| crystal | space group | functional | result |
|---|---|---|---|
| AuTaNbSb3 | I212121 | DFT (PBEsol) | unit-cell volume 490.1 Å³; number of formula units Z 4 |
| TaV5N6 | P-6m2, No. 187 | PET-OMat-S (machine-learned potential) | conventional cell volume 108.5 Å³; number of atoms in the cell 12 |
| SnSiGe4N8 | C2/m | DFT-LDA | volume of the unit cell 276.7 Å³; number of formula units Z 2; volume per atom 9.881 Å³ |
| Zn3MnS4 | P3m1, No. 156 | r2SCAN meta-GGA | volume of the conventional unit cell (8 atoms) 160.3 Å³ |
| tetragonal PbTiO3 | P4mm, No. 99 | DFT (PBEsol) | unit cell volume (5 atoms) 63.51 Å³ |
| Cd2SnO4 | C2/m | DFT-LDA | unit cell volume (Z = 2) 181.9 Å³ |
| Ni3Rh2Pt3 | Immm | r2SCAN meta-GGA | unit cell volume (16 atoms) 213.9 Å³ |
| Al2TeS4 | I4/m, No. 87 | r2SCAN meta-GGA | unit cell volume 334.7 Å³; number of atoms in the cell 14 |